band alignment in G0W0 (on r2SCAN's bands) predicts that the (001) surface of RbKLi2O2 (space group P4/nmm) has a G0W0 ionization potential of the most stable surface of 2.87 eV and a surface G0W0 electron affinity of -1.96 eV.

r2SCAN meta-GGA gives tetragonal Zr₂TiInN(001) (space group P4/mmm) (top layer TiIn, then Zr₂N and, on the other side, top layer Zr₂N, then TiIn) an average surface energy of 1.79 J/m^2 and an average isotropic surface stress (positive = tensile) of 3.0 N/m.